- monoclinic K₃Bi₂TiTe₆ in C2/m, No. 12: r2SCAN+rVV10 shifted to the HSE06 gap calculated absorption onset energy minus bandgap 0.06 eV, direct-transition absorption onset at α = 10 × 10⁴ cm⁻¹ 1.82 eV, direct absorption coefficient at 589 nm 2.9 per μm, photovoltaic efficiency limit of a 0.5 μm film from direct optical transitions 26.5 %
- Mn2Fe3Cr(PO4)6 in P1: r2SCAN+U shifted to the HSE06 gap calculated absorption onset energy minus bandgap 0.00 eV, direct-transition absorption onset at α = 10 × 10⁴ cm⁻¹ 1.36 eV, direct absorption coefficient at 589 nm 14 per μm, photovoltaic efficiency limit of a 0.5 μm film from direct optical transitions 33.1 %
- monoclinic RbMgAsS₃ in P2₁/m, No. 11: r2SCAN+rVV10 shifted to the HSE06 gap calculated absorption onset energy minus bandgap 0.43 eV, direct-transition absorption onset at α = 10 × 10⁴ cm⁻¹ 2.84 eV, direct absorption coefficient at 589 nm 0.00 per μm, photovoltaic efficiency limit of a 0.5 μm film from direct optical transitions 10.7 %
- monoclinic Li₂CdPuCl₈ in P2/m, No. 10: r2SCAN+rVV10 shifted to the HSE06 gap calculated absorption onset energy minus bandgap 0.13 eV, direct-transition absorption onset at α = 10 × 10⁴ cm⁻¹ 4.39 eV, direct absorption coefficient at 589 nm 0.00 per μm, photovoltaic efficiency limit of a 0.5 μm film from direct optical transitions 15.5 %
- trigonal TlCrGeCl₆ in P312, No. 149: r2SCAN+U+rVV10 shifted to the HSE06 gap calculated absorption onset energy minus bandgap 0.11 eV, direct-transition absorption onset at α = 10 × 10⁴ cm⁻¹ 3.67 eV, direct absorption coefficient at 589 nm 0.00 per μm, photovoltaic efficiency limit of a 0.5 μm film from direct optical transitions 6.0 %
- BaSrTe2 in P4/mmm: r2SCAN shifted to the HSE06 gap with spin–orbit coupling calculated absorption onset energy minus bandgap 0.45 eV, direct-transition absorption onset at α = 10 × 10⁴ cm⁻¹ 3.08 eV, direct absorption coefficient at 589 nm 0.054 per μm, photovoltaic efficiency limit of a 0.5 μm film from direct optical transitions 11.3 %
- monoclinic C₂H₆Ag₂N₁₂ in C2/c, No. 15: r2SCAN+rVV10 shifted to the HSE06 gap calculated absorption onset energy minus bandgap 0.35 eV, direct-transition absorption onset at α = 10 × 10⁴ cm⁻¹ 2.27 eV, direct absorption coefficient at 589 nm 1.7 per μm, photovoltaic efficiency limit of a 0.5 μm film from direct optical transitions 14.9 %
- tetragonal Pb₄MnS₅ in I4, No. 79: r2SCAN+rVV10 shifted to the HSE06 gap calculated absorption onset energy minus bandgap 0.16 eV, direct-transition absorption onset at α = 10 × 10⁴ cm⁻¹ 2.21 eV, direct absorption coefficient at 589 nm 6.5 per μm, photovoltaic efficiency limit of a 0.5 μm film from direct optical transitions 25.4 %
- IrCuCdH6 in C2: r2SCAN shifted to the HSE06 gap calculated absorption onset energy minus bandgap 1.08 eV, direct-transition absorption onset at α = 10 × 10⁴ cm⁻¹ 3.21 eV, direct absorption coefficient at 589 nm 0.00 per μm, photovoltaic efficiency limit of a 0.5 μm film from direct optical transitions 2.9 %
- trigonal K₆Po₂O in P-3m1, No. 164: r2SCAN shifted to the HSE06 gap with spin–orbit coupling calculated absorption onset energy minus bandgap 0.04 eV, direct-transition absorption onset at α = 10 × 10⁴ cm⁻¹ 2.87 eV, direct absorption coefficient at 589 nm 4.3 per μm, photovoltaic efficiency limit of a 0.5 μm film from direct optical transitions 26.5 %
- ZrP2S7 in Fddd: r2SCAN+rVV10 shifted to the HSE06 gap calculated absorption onset energy minus bandgap 0.11 eV, direct-transition absorption onset at α = 10 × 10⁴ cm⁻¹ 3.58 eV, direct absorption coefficient at 589 nm 0.00 per μm, photovoltaic efficiency limit of a 0.5 μm film from direct optical transitions 10.2 %
- orthorhombic ZnPuO₄ in Pnc2, No. 30: r2SCAN shifted to the HSE06 gap calculated absorption onset energy minus bandgap 0.36 eV, direct-transition absorption onset at α = 10 × 10⁴ cm⁻¹ 2.75 eV, direct absorption coefficient at 589 nm 0.00 per μm, photovoltaic efficiency limit of a 0.5 μm film from direct optical transitions 8.8 %
- tetragonal niobium tetrafluoride (NbF₄) in I4/mmm, No. 139: r2SCAN+rVV10 shifted to the HSE06 gap calculated absorption onset energy minus bandgap 0.99 eV, direct-transition absorption onset at α = 10 × 10⁴ cm⁻¹ 3.69 eV, direct absorption coefficient at 589 nm 0.00 per μm, photovoltaic efficiency limit of a 0.5 μm film from direct optical transitions 4.0 %
- monoclinic C₁₁H₁₁BrN₂O₂ in P2₁, No. 4: r2SCAN+rVV10 shifted to the HSE06 gap calculated absorption onset energy minus bandgap 0.00 eV, direct-transition absorption onset at α = 10 × 10⁴ cm⁻¹ 3.45 eV, direct absorption coefficient at 589 nm 0.00 per μm, photovoltaic efficiency limit of a 0.5 μm film from direct optical transitions 13.2 %
- monoclinic Li₂CeTmSe₄ in P2/m, No. 10: r2SCAN shifted to the HSE06 gap (remark: 4f levels left out) calculated absorption onset energy minus bandgap 0.25 eV, direct-transition absorption onset at α = 10 × 10⁴ cm⁻¹ 4.69 eV, direct absorption coefficient at 589 nm 0.00 per μm, photovoltaic efficiency limit of a 0.5 μm film from direct optical transitions 7.5 %
- Zn7Mo6O24 in P-1: r2SCAN+U shifted to the HSE06 gap calculated absorption onset energy minus bandgap 0.06 eV, direct-transition absorption onset at α = 10 × 10⁴ cm⁻¹ 4.44 eV, direct absorption coefficient at 589 nm 1.6 per μm, photovoltaic efficiency limit of a 0.5 μm film from direct optical transitions 17.0 %
- Ag2Sc2SnS6 in C2/m: r2SCAN shifted to the HSE06 gap calculated absorption onset energy minus bandgap 0.26 eV, direct-transition absorption onset at α = 10 × 10⁴ cm⁻¹ 2.54 eV, direct absorption coefficient at 589 nm 1.6 per μm, photovoltaic efficiency limit of a 0.5 μm film from direct optical transitions 20.6 %
- orthorhombic TcI₂Cl₂ in Immm, No. 71: r2SCAN+rVV10 shifted to the HSE06 gap calculated absorption onset energy minus bandgap 0.25 eV, direct-transition absorption onset at α = 10 × 10⁴ cm⁻¹ 2.19 eV, direct absorption coefficient at 589 nm 7.0 per μm, photovoltaic efficiency limit of a 0.5 μm film from direct optical transitions 22.3 %
- rhombohedral NiFe(PO₄)₂ in R3, No. 146: r2SCAN+U shifted to the HSE06 gap calculated absorption onset energy minus bandgap 0.02 eV, direct-transition absorption onset at α = 10 × 10⁴ cm⁻¹ 1.79 eV, direct absorption coefficient at 589 nm 15 per μm, photovoltaic efficiency limit of a 0.5 μm film from direct optical transitions 29.1 %
- monoclinic Cs₃ScU₂Te₆ in C2/m, No. 12: r2SCAN+rVV10 shifted to the HSE06 gap calculated absorption onset energy minus bandgap 0.04 eV, direct-transition absorption onset at α = 10 × 10⁴ cm⁻¹ 1.29 eV, direct absorption coefficient at 589 nm 2.5 per μm, photovoltaic efficiency limit of a 0.5 μm film from direct optical transitions 31.3 %
- RbHgGa2I8 in P-3: r2SCAN+rVV10 shifted to the HSE06 gap calculated absorption onset energy minus bandgap 0.19 eV, direct-transition absorption onset at α = 10 × 10⁴ cm⁻¹ 0.73 eV, direct absorption coefficient at 589 nm 2.8 per μm
- monoclinic Ag₂BiScSe₄ in P2/m, No. 10: r2SCAN shifted to the HSE06 gap calculated absorption onset energy minus bandgap 0.89 eV, direct-transition absorption onset at α = 10 × 10⁴ cm⁻¹ 2.13 eV, direct absorption coefficient at 589 nm 8.4 per μm, photovoltaic efficiency limit of a 0.5 μm film from direct optical transitions 11.6 %
- BiSF in P3m1: r2SCAN+rVV10 shifted to the HSE06 gap calculated absorption onset energy minus bandgap 0.07 eV, direct-transition absorption onset at α = 10 × 10⁴ cm⁻¹ 3.18 eV, direct absorption coefficient at 589 nm 0.00 per μm, photovoltaic efficiency limit of a 0.5 μm film from direct optical transitions 17.6 %
- tetragonal YbBi₂O₄Cl in P4/mmm, No. 123: r2SCAN shifted to the HSE06 gap calculated absorption onset energy minus bandgap 0.94 eV, direct-transition absorption onset at α = 10 × 10⁴ cm⁻¹ 4.85 eV, direct absorption coefficient at 589 nm 0.00 per μm, photovoltaic efficiency limit of a 0.5 μm film from direct optical transitions 2.1 %
- tetragonal Mg₆CoVO₈ in P4/mmm, No. 123: r2SCAN+U shifted to the HSE06 gap calculated absorption onset energy minus bandgap 0.19 eV, direct-transition absorption onset at α = 10 × 10⁴ cm⁻¹ 2.51 eV, direct absorption coefficient at 589 nm 0.00 per μm, photovoltaic efficiency limit of a 0.5 μm film from direct optical transitions 4.7 %
- triclinic C₁₈H₁₂CrN₃O₂ in P-1, No. 2: r2SCAN+rVV10 shifted to the HSE06 gap calculated absorption onset energy minus bandgap 0.04 eV, direct-transition absorption onset at α = 10 × 10⁴ cm⁻¹ 2.77 eV, direct absorption coefficient at 589 nm 0.00 per μm, photovoltaic efficiency limit of a 0.5 μm film from direct optical transitions 10.4 %
- triclinic RbHg(HF₂)F₄ in P-1, No. 2: r2SCAN shifted to the HSE06 gap calculated absorption onset energy minus bandgap 0.19 eV, direct-transition absorption onset at α = 10 × 10⁴ cm⁻¹ 3.09 eV, direct absorption coefficient at 589 nm 0.00 per μm, photovoltaic efficiency limit of a 0.5 μm film from direct optical transitions 6.1 %
- rhombohedral Cu₂MgSn₃S₈ in R-3m, No. 166: r2SCAN shifted to the HSE06 gap calculated absorption onset energy minus bandgap 0.14 eV, direct-transition absorption onset at α = 10 × 10⁴ cm⁻¹ 2.15 eV, direct absorption coefficient at 589 nm 7.4 per μm, photovoltaic efficiency limit of a 0.5 μm film from direct optical transitions 28.3 %
- tetragonal SrOs₂F₁₁ in I4/mcm, No. 140: r2SCAN shifted to the HSE06 gap calculated absorption onset energy minus bandgap 0.02 eV, direct-transition absorption onset at α = 10 × 10⁴ cm⁻¹ 0.67 eV, direct absorption coefficient at 589 nm 0.00 per μm, photovoltaic efficiency limit of a 0.5 μm film from direct optical transitions 5.4 %
- ZnMnTeSe in R3m: r2SCAN+rVV10 shifted to the HSE06 gap calculated absorption onset energy minus bandgap 0.18 eV, direct-transition absorption onset at α = 10 × 10⁴ cm⁻¹ 3.28 eV, direct absorption coefficient at 589 nm 0.00 per μm, photovoltaic efficiency limit of a 0.5 μm film from direct optical transitions 6.7 %
- monoclinic Bi₃OsO₇ in P2₁, No. 4: r2SCAN shifted to the HSE06 gap calculated absorption onset energy minus bandgap 0.34 eV, direct-transition absorption onset at α = 10 × 10⁴ cm⁻¹ 2.11 eV, direct absorption coefficient at 589 nm 9.9 per μm, photovoltaic efficiency limit of a 0.5 μm film from direct optical transitions 19.4 %
- hexagonal ordered Rb₂.₅Na₀.₅As in P6₃/mmc, No. 194: r2SCAN+rVV10 shifted to the HSE06 gap calculated absorption onset energy minus bandgap 0.29 eV, direct-transition absorption onset at α = 10 × 10⁴ cm⁻¹ 1.59 eV, direct absorption coefficient at 589 nm 17 per μm, photovoltaic efficiency limit of a 0.5 μm film from direct optical transitions 8.8 %